| Compound | Symmetry | Case | Theory | Remark | Result |
|---|---|---|---|---|---|
| MoAl₂Sr₂BaO₉ | P-3m1 | - | r²SCAN+D3(BJ)-ATM | - | average ε_∞ 4.654; static refractive index n(0) averaged over directions 2.157 |
| Sr₃BaSbBr₅ | Imm2 | -2.4% (010) biaxial strain | r²SCAN+D4 | - | average ε_∞ 3.946; static refractive index n(0) averaged over directions 1.986 |
| ZnSr₂O₂Br₂ | C2/m | +1% (100) biaxial strain | r²SCAN+D3(BJ)-ATM | - | average ε_∞ 3.474; static refractive index n(0) averaged over directions 1.864 |
| SrSi₂ | Pnma | - | DFT-PBEsol | doubtful | average ε_∞ 16.48; static refractive index n(0) averaged over directions 4.059 |
| Li₃H₃I₂ClBr₃ | Cm | - | DFT-r2SCAN | - | average ε_∞ 2.810; static refractive index n(0) averaged over directions 1.676 |
| TiZr₃N₄O₂ | Amm2 | - | AM05 | - | average ε_∞ 6.671; static refractive index n(0) averaged over directions 2.583 |
| InLiNa₂Cl₆ | R3 | - | DFT-PBEsol | - | average ε_∞ 2.715; static refractive index n(0) averaged over directions 1.648; birefringence n_∥ − n_⊥ relative to the optic axis -0.086 |
| SnSrLi₂Te₂Se₂ | Fmm2 | - | DFT-PBEsol | doubtful | average ε_∞ 7.699; static refractive index n(0) averaged over directions 2.775 |
| Na2LiBrI2 | Cmcm | - | DFT-r2SCAN | - | average ε_∞ 3.187; static refractive index n(0) averaged over directions 1.785 |
| Al₃GaInN₅ | R3m | - | DFT-PBEsol | doubtful | average ε_∞ 5.600; average κ_L at 300 K 75.31 W m⁻¹ K⁻¹; 300 K lattice thermal conductivity (LTC) transverse to the c axis 100.7 W m⁻¹ K⁻¹; lattice thermal conductivity κ_L along c at 300 K 24.55 W m⁻¹ K⁻¹; isotopically pure lattice thermal conductivity κ_pure at 300 K, averaged over x, y and z 78.61 W m⁻¹ K⁻¹; static refractive index n(0) averaged over directions 2.366 |
| Ga5N3O3 | Pmm2 | - | DFT-PBEsol | - | average ε_∞ 4.691; static refractive index n(0) averaged over directions 2.166 |
| Mg₂Ge₄Te₃Se₃ | Cm | - | DFT-PBEsol | doubtful | average ε_∞ 23.31; static refractive index n(0) averaged over directions 4.828 |
| Zn₂SrCl₂F₄ | Cm | - | DFT-PBEsol | - | average ε_∞ 2.803; static refractive index n(0) averaged over directions 1.674 |
| RbCdInBr6 | P312 | - | DFT (LDA) | - | average ε_∞ 3.329; static refractive index n(0) averaged over directions 1.825; birefringence n_∥ − n_⊥ relative to the optic axis -0.182 |
| SrBaNa₂As₂ | P-4m2 | - | DFT-PBEsol | doubtful | average ε_∞ 6.810; static refractive index n(0) averaged over directions 2.610 |
| AlAu₂BSe₄ | I-4 | - | DFT-r2SCAN | doubtful | average ε_∞ 9.743; static refractive index n(0) averaged over directions 3.121 |